Ca4Bi2O (space group I4/mmm)
functional: r2SCAN+rVV10
energy above hull: 0.0 meV/atom
cohesive energy: 4.16 eV/atom
density: 5.40 g/cm³
formation energy with spin-orbit coupling: -1.735 eV/atom

C₂₆H₃₂N₂O₁₃ (space group C2)
functional: r2SCAN+rVV10
energy above hull: 192 meV/atom
cohesive energy: 4.83 eV/atom
density: 1.44 g/cm³

Fr₄CuSi₂O₇ (space group P1̄)
functional: r2SCAN meta-GGA
energy above hull: 0.0 meV/atom
density: 6.11 g/cm³
formation energy with spin-orbit coupling: -2.194 eV/atom

uranium nitride bromide (space group P4/nmm)
functional: r2SCAN+rVV10
energy above hull: 0.0 meV/atom
cohesive energy: 5.93 eV/atom
density: 9.21 g/cm³
formation energy with spin-orbit coupling: -1.839 eV/atom

Tb₃ReO₇ (space group Amm2)
functional: r2SCAN meta-GGA
remark: 4f levels left out
energy above hull: 32 meV/atom
density: 8.94 g/cm³
net moment without 4f moments: 0.00 μB per formula unit

beta-chromium(III) phosphate
functional: r2SCAN+U
energy above hull: 0.0 meV/atom
density: 3.94 g/cm³

Tl₂HgAuCl₆ (space group C2/m)
functional: r2SCAN+rVV10
energy above hull: 45 meV/atom
cohesive energy: 2.58 eV/atom
density: 6.00 g/cm³
formation energy with spin-orbit coupling: -0.827 eV/atom

Ba₂MgSnSe₅ (space group Cmc2₁)
functional: r2SCAN+rVV10
energy above hull: 49 meV/atom
cohesive energy: 4.12 eV/atom
density: 5.13 g/cm³
formation energy with spin-orbit coupling: -1.535 eV/atom

Mn₂F₇ (space group C2/c)
functional: r2SCAN+U+rVV10
energy above hull: 75 meV/atom
density: 3.60 g/cm³

La2SnBr8 (space group C2/m)
functional: r2SCAN+rVV10
energy above hull: 45 meV/atom
cohesive energy: 4.02 eV/atom
density: 4.82 g/cm³
formation energy with spin-orbit coupling: -1.849 eV/atom

Li3Pb2PaS6 (space group C2/m)
functional: r2SCAN meta-GGA
energy above hull: 15 meV/atom
cohesive energy: 4.21 eV/atom
density: 5.24 g/cm³
formation energy with spin-orbit coupling: -1.298 eV/atom

Ag₃CuF₆ (space group R3̄)
functional: r2SCAN meta-GGA
energy above hull: 25 meV/atom
cohesive energy: 3.20 eV/atom
density: 5.75 g/cm³

ThOTe (space group P4/nmm)
functional: r2SCAN+rVV10
energy above hull: 0.0 meV/atom
cohesive energy: 6.84 eV/atom
density: 9.58 g/cm³
formation energy with spin-orbit coupling: -2.929 eV/atom
experiment: density 9.72 g/cm³ (PbFCl type, X-ray density, X-ray diffraction)

RbHg₂InBr₈ (space group P1̄)
functional: r2SCAN+rVV10
energy above hull: 39 meV/atom
cohesive energy: 2.32 eV/atom
density: 5.18 g/cm³
formation energy with spin-orbit coupling: -0.912 eV/atom

Li₂TaSbO₆ (space group R3)
functional: r2SCAN meta-GGA
energy above hull: 9 meV/atom
cohesive energy: 5.46 eV/atom
density: 6.60 g/cm³
formation energy with spin-orbit coupling: -2.385 eV/atom

FrGa(SO₄)₂ (space group P3̄)
functional: r2SCAN meta-GGA
energy above hull: 0.0 meV/atom
density: 4.37 g/cm³
formation energy with spin-orbit coupling: -1.766 eV/atom